Simulation summary

intermetallic TiRhCoPb (No. 216) by HSE (remark: not the ground state) → lowest optical phonon at the zone centre (negative if imaginary) 164.3 cm⁻¹